DFT results

LaMgIn2Al [I-4m2] by DFT (r2SCAN) => energy above hull (E_hull) 47 meV per atom, cohesive energy 3.22 eV atom⁻¹, DOS at E_F 0.54 per eV per atom, bare Sommerfeld coefficient 6.30 mJ/(mol K²), theoretical density 5.53 g/cm³
Be2 Nb3 [P4/mbm] by DFT (r2SCAN) => energy above hull (E_hull) 0.0 meV per atom, cohesive energy 5.53 eV atom⁻¹, DOS at E_F 0.85 per eV per atom, bare Sommerfeld coefficient 10.05 mJ/(mol K²), theoretical density 6.92 g/cm³
Al3 Ca1 Ni2 [P6/mmm] by DFT (r2SCAN) => energy above hull (E_hull) 23 meV per atom, cohesive energy 4.23 eV atom⁻¹, DOS at E_F 0.42 per eV per atom, bare Sommerfeld coefficient 6.00 mJ/(mol K²), theoretical density 4.14 g/cm³
Ag1 Al3 Sr3 [C2/m] by DFT (r2SCAN) => energy above hull (E_hull) 75 meV per atom, cohesive energy 2.93 eV atom⁻¹, DOS at E_F 0.70 per eV per atom, bare Sommerfeld coefficient 11.55 mJ/(mol K²), theoretical density 3.61 g/cm³
As2 La1 Ni3 [C2/m] by DFT (r2SCAN) => energy above hull (E_hull) 65 meV per atom, cohesive energy 4.65 eV atom⁻¹, DOS at E_F 0.80 per eV per atom, bare Sommerfeld coefficient 11.28 mJ/(mol K²), theoretical density 7.95 g/cm³
Al2 Cu1 Ir2 Ni1 Zr2 [P-4m2] by DFT (r2SCAN) => energy above hull (E_hull) 48 meV per atom, cohesive energy 5.92 eV atom⁻¹, DOS at E_F 0.33 per eV per atom, bare Sommerfeld coefficient 6.24 mJ/(mol K²), theoretical density 10.04 g/cm³, formation energy with SOC -0.745 eV atom⁻¹
Ba1 In5 Ir1 [P4/mmm] by DFT (r2SCAN) => energy above hull (E_hull) 93 meV per atom, cohesive energy 3.39 eV atom⁻¹, DOS at E_F 0.32 per eV per atom, bare Sommerfeld coefficient 5.18 mJ/(mol K²), theoretical density 8.27 g/cm³, formation energy with SOC -0.368 eV atom⁻¹
As4 Ba2 Mg1 Zn1 [I-4m2] by r²SCAN+rVV10 => energy above hull (E_hull) 63 meV per atom, cohesive energy 3.46 eV atom⁻¹, DOS at E_F 0.16 per eV per atom, bare Sommerfeld coefficient 2.96 mJ/(mol K²), theoretical density 5.41 g/cm³
Am6 Ni1 S14 Si2 [P3] by DFT (r2SCAN) => energy above hull (E_hull) 0.0 meV per atom, cohesive energy 4.57 eV atom⁻¹, DOS at E_F 0.34 per eV per atom, bare Sommerfeld coefficient 18.6 mJ/(mol K²), theoretical density 6.77 g/cm³, formation energy with SOC -1.599 eV atom⁻¹
Cu2 Eu1 Si2 [I4/mmm] by DFT (r2SCAN) => energy above hull (E_hull) 0.0 meV per atom, cohesive energy 4.36 eV atom⁻¹, DOS at E_F 0.59 per eV per atom, bare Sommerfeld coefficient 6.95 mJ/(mol K²), theoretical density 6.78 g/cm³
Cu7 Ni1 [Fm-3m] by DFT (r2SCAN) => energy above hull (E_hull) 6 meV per atom, cohesive energy 3.98 eV atom⁻¹, DOS at E_F 0.30 per eV per atom, bare Sommerfeld coefficient 5.60 mJ/(mol K²), theoretical density 9.27 g/cm³
Ag2 Cl4 I1 [C2/m] by r²SCAN+rVV10 => energy above hull (E_hull) 58 meV per atom, cohesive energy 2.34 eV atom⁻¹, DOS at E_F 0.71 per eV per atom, bare Sommerfeld coefficient 11.69 mJ/(mol K²), theoretical density 4.18 g/cm³, formation energy with SOC -0.481 eV atom⁻¹